First-principles data

InZnPdBa (R3m, #160) | DFT (r2SCAN) | volume of the conventional unit cell (hexagonal axes, Z = 3): 322.6 Å³ | volume per atom: 26.89 Å³
BiAs7Se12 (Pm) | PET-OMat-S+D3(BJ) (machine-learned potential) | cell volume: 485.2 Å³ | number of atoms in the cell: 20 | volume per atom: 24.26 Å³
TiSSe (Pmn21) | r2SCAN+D3(BJ) | volume of the conventional unit cell (Z = 4): 250.2 Å³
ZrO<sub>2</sub> (Pbcn, #60) | DFT (r2SCAN) | unit cell volume (Z = 4): 149.4 Å³ | volume per atom: 12.45 Å³
Ba3In8Bi3 (Immm) | r2SCAN+rVV10 | unit cell volume (28 atoms): 872.5 Å³
MoSbBi (I4/mmm, #139) | DFT-LDA | cell volume V: 292.3 Å³ | number of atoms in the cell: 12
Bi<sub>2</sub>MnBaO<sub>8</sub> (C2/m, #12) | DFT (r2SCAN) | cell volume (Z = 2): 373.4 Å³ | volume per atom: 15.56 Å³
NbSn2 (I4/mcm) | PET-MAD-S 1.6 (machine-learned potential) | unit cell volume (Z = 4): 269.6 Å³ | volume per atom: 22.46 Å³
Ba<sub>2</sub>TlSbS<sub>5</sub> (Cmc2<sub>1</sub>, #36) | r2SCAN+rVV10 | unit cell volume (Z = 4): 970.2 Å³ | volume per atom: 26.95 Å³
RuHfN (P4/nmm, #129) | hybrid DFT (HSE06) | cell volume V (6 atoms): 74.78 Å³
GaNaPH (P6<sub>3</sub>mc, #186) | vdW-DF-C09 | unit cell volume (8 atoms): 137.4 Å³
HAlO2 (Pa-3) | DFT (PBEsol) | unit cell volume (Z = 4): 108.2 Å³
Cu<sub>4</sub>Sc<sub>2</sub>CaSi<sub>4</sub> (Immm, #71) | DFT (r2SCAN) | cell volume: 343.6 Å³ | number of formula units Z: 2
cubic perovskite YAlO3 (Pm-3m) | DFT (PBEsol) | unit cell volume (Z = 1): 49.70 Å³
half-Heusler NbCoSb (F-43m) | DFT (PBEsol) | unit-cell volume (Z = 4): 205.3 Å³
LaLiSi<sub>2</sub>S<sub>6</sub> (C2, #5) | DFT (r2SCAN) | unit-cell volume (20 atoms): 467.8 Å³ | volume per atom: 23.39 Å³